DFT results

crystal; symmetry; case; functional; harmonic heat capacity at 298 K by a learned potential [J/(mol K)]
SrCo₂In₉; #191; element: Sr; a learned potential, harmonic, at constant volume, without any electrons' part, on a structure that the potential relaxed and DFT didn't; 289
La₃Si₃Sb; #63; -; PET-MAD, harmonic, at constant volume, on a structure that the potential relaxed and DFT didn't; 165.9